HSE gives the point defect Cu_{i} in TaO glass (atomic ratio Ta:O = 28.6:71.4) (mean over sites) (remark: this method failed its lab check; a learned potential made the glass) a triple donor level (+3/+2) above E_v of 0.59 eV, a triple donor level (+3/+2) below E_c of 4.29 eV, a double donor level (+2/+1) above E_v of 2.48 eV and a double donor level (+2/+1) below E_c of 2.40 eV.
r²SCAN predicts that SrPdZn6 (P4/mmm) has a V_zz(Sr) of 1.86 ×10²¹ V/m², a quadrupole asymmetry parameter for strontium of 0.00, a size of the Sr NMR quadrupolar coupling C_Q of 13.7 MHz, a highest Sr NQR frequency of 2.29 MHz, a V_zz(Pd) of 1.41 ×10²¹ V/m² and a quadrupole asymmetry parameter for palladium of 0.00.
HSE predicts that the point defect Ga_{Te} in GaTeCl (Pnnm) (remark: further charges may be stable; From another starting structure this defect rearranged the whole cell, so a lower form exists, its energies are upper limits, and its levels may be wrong) has a triple donor level (+3/+2) above E_v of 0.77 eV, a triple donor level (+3/+2) below E_c of 2.26 eV, a double donor level (+2/+1) above E_v of 1.01 eV, a double donor level (+2/+1) below E_c of 2.02 eV, a transition level (+1/-1) above E_v of 1.37 eV and a transition level (+1/-1) below E_c of 1.65 eV.
r²SCAN gives infinite-layer SrCuO2 (P4/mmm) a mean on-site interatomic force constant (IFC) for Sr of 128 N/m, a mean on-site interatomic force constant (IFC) for Cu of 198 N/m and a mean on-site interatomic force constant (IFC) for O of 125 N/m.
r²SCAN predicts that CuPdS2 (Pmna) has a mean atomic volume of 18.4 A^3/atom.
DFT-LDA predicts that the (11-20) surface of Al5PSb4 (R3m) (4.3 Å film) has a VBM depth below vacuum of 5.35 eV.
r²SCAN gives Cd3ZnSe4 (P3m1) a lowest zone-center optical phonon frequency (negative if imaginary) of 28.39 cm⁻¹, a mean κ_lat (T = 300 K) of 4.668 W m⁻¹ K⁻¹, a κ_L perpendicular to c at room temperature of 4.702 W m⁻¹ K⁻¹, a κ_ph ∥ c at room temperature of 4.600 W m⁻¹ K⁻¹ and a mean κ_lat of the monoisotopic crystal at room temperature of 4.764 W m⁻¹ K⁻¹.
DD-RSH-CAM gives K2RbBiF6 (R3) (+1% biaxial strain in the (11-20) plane) a calculated minimum direct band gap of 9.422 eV.
SevenNet-l3i5 (machine-learned potential) predicts that AuCu8 (I4/mmm) has a bulk modulus B_0 of 152 GPa.
r2SCAN+rVV10 predicts that IrTe6Br3 (R-3c) has a C11 of 38.3 GPa, a C12 of 12.3 GPa, a C13 of 13.9 GPa, a C33 of 66.3 GPa, a C44 of 8.2 GPa and a C14 of 6.5 GPa.
r²SCAN predicts that TmCoSi (Pnma) has a 5d-projected local density of states at the Fermi level per eV per thulium atom of 0.55, a 3d-projected local density of states at the Fermi level per eV per cobalt atom of 0.79 and a 3p-projected local density of states at the Fermi level per eV per silicon atom of 0.39.
r²SCAN predicts that SrCa2BN3 (P4/mmm) has an E_hull of 44 meV/atom, a cohesion energy of 4.96 eV/atom and a crystal density of 3.31 g/cm³.
GGA-PBEsol gives Fe2CoPd8 (C2/m) (remark: doubtful) a N(E) within ~0.4 eV of E_F of 0.897 states/eV per atom and a spin polarization P close to the Fermi level of -41.74 %.
r²SCAN predicts that BaPdCuGe2 (I-4m2) has a Ge 4s PDOS per atom integrated over occupied states of 1.6, a centre of gravity of the occupied Ge 4s states with respect to the Fermi energy of -8.42 eV, a Ge 4p PDOS per atom integrated over occupied states of 3.2 and a centre of gravity of the occupied Ge 4p states with respect to the Fermi energy of -2.62 eV.
r2SCAN shifted to the HSE06 gap + SOC predicts that BaAu2SiTe4 (I222) has a RI at 589 nm (along a) of 3.95, a refractive index n_b at 589 nm of 3.54 and a n (E ∥ c, λ = 589 nm) of 3.34.
r2SCAN+rVV10 gives Mn3Se2S4 (P3m1) a heat of formation of -0.75 eV/atom.